Calculations on spinel Fe2GeO4 with r²SCAN+U yield a net magnetisation per magnetic atom with non-collinear spins allowed of 0.00 μB.